P4/mmm TiAlN2(110) [rock salt (100)] on Pnma FeB(210), fit 2; r2SCAN+rVV10; work of interfacial separation: 2.32 J m⁻²; d_min (film–substrate): 2.26 angstrom; contact potential difference: -2.80 eV
Sc2Si2O7(010) (C2/m) covered by TaMoN(001) (P4/nmm); r2SCAN+rVV10 (remark: this method failed a lab check: work of separation); work of interfacial separation: 1.76 J m⁻²
Ba4Ta2O9(0001) (P63/m) covered by TlF(001) (Pbcm); r2SCAN+rVV10; work of interfacial separation: 0.75 J m⁻²; d_min (film–substrate): 2.45 angstrom; interfacial dipole: 2.39 eV
GdNbO4(010) (C2/c) covered by CsICl2(10-11) (R-3m); r2SCAN+rVV10; work of interfacial separation: 0.249 J m⁻²; d_min (film–substrate): 2.20 angstrom; interfacial dipole: 1.10 eV
Y2SiO5(20-1) (C2/c) covered by Ca3SiO(100) (Pnma); r2SCAN+rVV10; work of interfacial separation: 1.13 J m⁻²; d_min (film–substrate): 2.28 angstrom; interfacial dipole: 0.30 eV
CaSnO3(01-12) (R-3) covered by Au(110) (Fm-3m); r2SCAN+rVV10 (remark: this method failed a lab check: work of separation); work of interfacial separation: 1.07 J m⁻²
BaZnF4(010) (Cmc21) covered by Al(100) (Fm-3m); r2SCAN+rVV10 (remark: this method failed a lab check: work of separation); work of interfacial separation: 0.351 J m⁻²
Cu(100) (Fm-3m) covered by Mo3Si(100) (Pm-3n); r2SCAN+rVV10; work of interfacial separation: 3.89 J m⁻²; d_min (film–substrate): 2.40 angstrom; contact potential difference: 0.0198 eV
BaMoO4(001) (I41/a) covered by BaO(100) (Fm-3m); r2SCAN+rVV10; work of interfacial separation: 0.691 J m⁻²; d_min (film–substrate): 2.70 angstrom; interfacial dipole: -1.40 eV
Fddd RuAl2(001) on P-3m1 HfS2(0001); r2SCAN+rVV10; work of interfacial separation: 0.774 J m⁻²; d_min (film–substrate): 2.45 angstrom; interfacial dipole: -0.785 eV
Ca2V2O7(001) (P-1) covered by MoS2(0001) (P63/mmc); r2SCAN+rVV10; work of interfacial separation: 0.346 J m⁻²; d_min (film–substrate): 2.82 angstrom; interfacial dipole: -0.0782 eV
InP(110) (F-43m) covered by Mg3P2(110) (Ia-3); r2SCAN+rVV10; work of interfacial separation: 1.65 J m⁻²; d_min (film–substrate): 2.48 angstrom; interfacial dipole: -0.60 eV
Pbca HfO2(001) on Ia-3 Lu2O3(100); r2SCAN+rVV10; work of interfacial separation: 2.19 J m⁻²; d_min (film–substrate): 2.04 angstrom; interfacial dipole: 0.46 eV
P4mm BaTiO3(110) on R-3m B(11-20); r2SCAN+rVV10; work of interfacial separation: 1.87 J m⁻²; d_min (film–substrate): 1.42 angstrom; interfacial dipole: -1.06 eV
ZnS(110) (F-43m) covered by KCl(110) (Fm-3m); r2SCAN+rVV10; work of interfacial separation: 0.282 J m⁻²; d_min (film–substrate): 2.35 angstrom; interfacial dipole: -0.964 eV
SrO(100) (Fm-3m) covered by Ba3GeO(010) (Pnma); r2SCAN+rVV10; work of interfacial separation: 0.684 J m⁻²; d_min (film–substrate): 2.43 angstrom; interfacial dipole: 0.599 eV
MoSi2(001) (I4/mmm) covered by CoSi(100) (P213); r2SCAN+rVV10; work of interfacial separation: 3.74 J m⁻²; d_min (film–substrate): 2.17 angstrom; contact potential difference: 0.03 eV
Fd-3m ScNi2(110) on Pm-3m SrHg(110); r2SCAN+rVV10; work of interfacial separation: 2.18 J m⁻²; d_min (film–substrate): 2.47 angstrom; contact potential difference: 1.29 eV
B6O(10-11) (R-3m) covered by AuSn(10-10) (P63/mmc); r2SCAN+rVV10 (remark: this method failed a lab check: work of separation); work of interfacial separation: 2.23 J m⁻²
SnO2(100) (P42/mnm) covered by CaF2(111) (Fm-3m); r2SCAN+rVV10; work of interfacial separation: 1.15 J m⁻²; d_min (film–substrate): 2.05 angstrom; interfacial dipole: -1.22 eV
P-62m CaP(10-10) on C2/c Nb2O5(100); r2SCAN+rVV10; work of interfacial separation: 1.57 J m⁻²; d_min (film–substrate): 2.25 angstrom; interfacial dipole: -1.60 eV
PdTe2(0001) (P-3m1) covered by VN(100) (Fm-3m); r2SCAN+rVV10; work of interfacial separation: 0.86 J m⁻²; d_min (film–substrate): 2.84 angstrom; contact potential difference: -1.20 eV
Pnma MoO3(100) on R-3c Al2O3(11-23); r2SCAN+rVV10; work of interfacial separation: 0.797 J m⁻²; d_min (film–substrate): 1.83 angstrom; interfacial dipole: 0.586 eV
YGe3(010) (Cmcm) covered by Al(100) (Fm-3m); r2SCAN+rVV10; work of interfacial separation: 2.18 J m⁻²; d_min (film–substrate): 3.16 angstrom; contact potential difference: 1.51 eV
Cu3Au(111)/Sr-ended orthorhombic perovskite-structured SrZrO3(101) interface; r2SCAN+rVV10 (remark: this method failed a lab check: a work of adhesion's change between two substrates); work of separation (WoS): 1.38 J m⁻²; effective work of adhesion min(W_sep, 2γ_metal): 1.38 J m⁻²; Young contact angle θY: 99 degrees
HfS2(0001) (P-3m1) covered by Nb2C(201) (Pnma); r2SCAN+rVV10 (remark: this method failed a lab check: work of separation); work of interfacial separation: 1.40 J m⁻²
P4/mmm FePt(101) on C2/c Nb2O5(100); r2SCAN+rVV10 (remark: this method failed a lab check: work of separation); work of interfacial separation: 1.51 J m⁻²
P212121 BaGeO3(001) on R-3m GeSb2Te4(0001); r2SCAN+rVV10; work of interfacial separation: 0.284 J m⁻²; d_min (film–substrate): 3.10 angstrom; interfacial dipole: -0.319 eV
Cr2AlC(0001) (P63/mmc) covered by Pd16S7(110) (I-43m); r2SCAN+rVV10; work of interfacial separation: 3.97 J m⁻²; d_min (film–substrate): 2.23 angstrom; contact potential difference: 0.72 eV
Rb2Te(111) (Fm-3m) covered by Ca2Pt3O8(0001) (R-3m); r2SCAN+rVV10; work of interfacial separation: 0.977 J m⁻²; d_min (film–substrate): 2.87 angstrom; interfacial dipole: -0.755 eV
Li2S(111) (Fm-3m) covered by CuInSe2(101) (I-42d), lattice match 2; r2SCAN+rVV10; work of interfacial separation: 0.317 J m⁻²; d_min (film–substrate): 2.22 angstrom; interfacial dipole: 1.43 eV
F-43m BeTe(110) on Fm-3m MgO(100); r2SCAN+rVV10; work of interfacial separation: 0.256 J m⁻²; d_min (film–substrate): 3.21 angstrom; interfacial dipole: -0.0761 eV